Calculated properties

Compound & Space group & Theory & Remark & Result & experiment \\
\hline
Ag$_2$Pb$_5$Cl$_{12}$ & C2/m & r²SCAN+rVV10 & - & ΔE$_{hull}$ 60 meV/atom; cohesive energy per atom 3.22 eV atom⁻¹; D$_{calc}$ 5.25 g cm⁻³; formation enthalpy with spin-orbit coupling -1.153 eV atom⁻¹ & - \\
RbAgNiCl6 & P312 & r²SCAN+U+rVV10 & - & ΔE$_{hull}$ 100 meV/atom; D$_{calc}$ 3.06 g cm⁻³ & - \\
RbUCl$_6$ & R$\bar{3}$m & r²SCAN+U & - & ΔE$_{hull}$ 6 meV/atom; D$_{calc}$ 3.45 g cm⁻³ & - \\
BiCdS$_2$Cl & Pnma & r2SCAN meta-GGA & - & ΔE$_{hull}$ 0.0 meV/atom; cohesive energy per atom 2.92 eV atom⁻¹; D$_{calc}$ 5.78 g cm⁻³; formation enthalpy with spin-orbit coupling -0.747 eV atom⁻¹ & - \\
Bi$_2$CuPdO$_6$ & P2$_1$/c & r2SCAN meta-GGA & - & ΔE$_{hull}$ 60 meV/atom; cohesive energy per atom 3.88 eV atom⁻¹; D$_{calc}$ 8.97 g cm⁻³; formation enthalpy with spin-orbit coupling -0.828 eV atom⁻¹ & - \\
KSrTiBr$_6$ & Cc & r²SCAN+U+rVV10 & - & ΔE$_{hull}$ 37 meV/atom; D$_{calc}$ 3.93 g cm⁻³ & - \\
CaNb$_3$O$_6$ & Immm & r2SCAN meta-GGA & - & ΔE$_{hull}$ 12 meV/atom; cohesive energy per atom 6.72 eV atom⁻¹; D$_{calc}$ 5.65 g cm⁻³ & - \\
Tl2SrUBr8 & P-1 & r²SCAN+U & - & ΔE$_{hull}$ 49 meV/atom; D$_{calc}$ 4.84 g cm⁻³ & - \\
YPdF6 & P-1 & r2SCAN meta-GGA & - & ΔE$_{hull}$ 108 meV/atom; cohesive energy per atom 4.56 eV atom⁻¹; D$_{calc}$ 4.33 g cm⁻³ & - \\
BiMn$_2$O$_6$ & P$\bar{3}$1m & r²SCAN+U & - & ΔE$_{hull}$ 0.0 meV/atom; D$_{calc}$ 6.87 g cm⁻³; formation enthalpy with spin-orbit coupling -1.597 eV atom⁻¹ & - \\
C$_{24}$H$_{26}$N$_4$O$_6$S$_2$ & P$\bar{1}$ & r²SCAN+rVV10 & - & ΔE$_{hull}$ 179 meV/atom; cohesive energy per atom 4.90 eV atom⁻¹; D$_{calc}$ 1.54 g cm⁻³ & - \\
rhombohedral FrICl2 & No. 166 & r²SCAN+rVV10 & - & ΔE$_{hull}$ 0.0 meV/atom; D$_{calc}$ 4.92 g cm⁻³; formation enthalpy with spin-orbit coupling -1.362 eV atom⁻¹ & - \\
Nd$_3$CuSnS$_7$ & P6$_3$ & r2SCAN meta-GGA & 4f levels left out & ΔE$_{hull}$ 0.0 meV/atom; D$_{calc}$ 5.08 g cm⁻³; formation enthalpy with spin-orbit coupling -1.688 eV atom⁻¹ & density = 5.267 g/cm³ (hexagonal, calculated from X-ray cell) \\
La2AgSbS5 & Cmc21 & r2SCAN meta-GGA & - & ΔE$_{hull}$ 95 meV/atom; cohesive energy per atom 4.54 eV atom⁻¹; D$_{calc}$ 5.26 g cm⁻³; formation enthalpy with spin-orbit coupling -1.419 eV atom⁻¹ & - \\
Rb$_2$MnFeBr$_6$ & C2/m & r²SCAN+U+rVV10 & - & ΔE$_{hull}$ 24 meV/atom; D$_{calc}$ 4.33 g cm⁻³ & - \\
NbRuCuSn & F-43m & r2SCAN meta-GGA & - & ΔE$_{hull}$ 105 meV/atom; cohesive energy per atom 5.12 eV atom⁻¹; D$_{calc}$ 9.88 g cm⁻³; formation enthalpy with spin-orbit coupling -0.145 eV atom⁻¹ & - \\
RbCu$_2$VS$_4$ & Ama2 & r2SCAN meta-GGA & - & ΔE$_{hull}$ 0.0 meV/atom; cohesive energy per atom 4.11 eV atom⁻¹; D$_{calc}$ 3.54 g cm⁻³ & - \\
MgMn$_3$Br$_8$ & R$\bar{3}$m & r²SCAN+U+rVV10 & - & ΔE$_{hull}$ 0.0 meV/atom; D$_{calc}$ 4.27 g cm⁻³ & - \\
K$_4$Ru$_2$OBr$_{10}$ & I4/mmm & r²SCAN+rVV10 & - & ΔE$_{hull}$ 2 meV/atom; cohesive energy per atom 3.28 eV atom⁻¹; D$_{calc}$ 4.00 g cm⁻³ & - \\
K$_3$YNp$_2$S$_6$ & C2/m & r²SCAN+rVV10 & - & ΔE$_{hull}$ 0.0 meV/atom; cohesive energy per atom 4.98 eV atom⁻¹; D$_{calc}$ 4.55 g cm⁻³; formation enthalpy with spin-orbit coupling -1.969 eV atom⁻¹ & - \\
K$_2$NaCoF$_6$ & Immm & r²SCAN+U & - & ΔE$_{hull}$ 0.0 meV/atom & - \\
Ba$_3$MoN$_4$ & Pbca & r2SCAN meta-GGA & - & ΔE$_{hull}$ 0.0 meV/atom; cohesive energy per atom 4.95 eV atom⁻¹; D$_{calc}$ 5.44 g cm⁻³ & - \\
RbScGeCl6 & P312 & r²SCAN+rVV10 & - & ΔE$_{hull}$ 39 meV/atom; cohesive energy per atom 3.83 eV atom⁻¹; D$_{calc}$ 2.52 g cm⁻³ & - \\
FeIn$_2$TiO$_6$ & P1 & r²SCAN+U & - & ΔE$_{hull}$ 52 meV/atom; D$_{calc}$ 6.12 g cm⁻³ & - \\
Rb$_2$CaFeF$_6$ & I4/mmm & r²SCAN+U & - & ΔE$_{hull}$ 0.0 meV/atom; D$_{calc}$ 3.95 g cm⁻³ & - \\
In2Te5(I) & Cc & r²SCAN+rVV10 & - & ΔE$_{hull}$ 0.0 meV/atom; cohesive energy per atom 2.85 eV atom⁻¹; D$_{calc}$ 5.87 g cm⁻³; formation enthalpy with spin-orbit coupling -0.301 eV atom⁻¹ & In2Te5 (phase not stated): formation enthalpy = -191.7 kJ/mol, or -0.2838 eV/atom \\
InSn(BF$_4$)F$_2$ & C2 & r²SCAN+rVV10 & - & ΔE$_{hull}$ 79 meV/atom; cohesive energy per atom 4.54 eV atom⁻¹; D$_{calc}$ 3.42 g cm⁻³; formation enthalpy with spin-orbit coupling -2.566 eV atom⁻¹ & - \\
Er2Ge2O7 & P41212 & r2SCAN meta-GGA & 4f levels left out & ΔE$_{hull}$ 16 meV/atom; D$_{calc}$ 7.00 g cm⁻³ & density = 6.99 g/cm³ (directly measured density) \\
lithium peroxide & Pnma & r2SCAN meta-GGA & - & ΔE$_{hull}$ 15 meV/atom; cohesive energy per atom 3.72 eV atom⁻¹; D$_{calc}$ 2.37 g cm⁻³ & Li2O2 (P63/mmc): density = 2.31 g/cm³ \\
MnCmGe2O7 & Cmme & r²SCAN+U & - & ΔE$_{hull}$ 3 meV/atom; D$_{calc}$ 7.17 g cm⁻³; total magnetization 0.00 μB per formula unit; formation enthalpy with spin-orbit coupling -2.367 eV atom⁻¹ & - \\
praseodymium formate & R3m & r2SCAN meta-GGA & 4f levels left out & ΔE$_{hull}$ 120 meV/atom; D$_{calc}$ 3.40 g cm⁻³ & - \\
copper pyroarsenate & C2/m & r2SCAN meta-GGA & - & ΔE$_{hull}$ 58 meV/atom; cohesive energy per atom 4.09 eV atom⁻¹; D$_{calc}$ 5.03 g cm⁻³ & Cu2As2O7 (monoclinic): density = 4.67 g/cm³ \\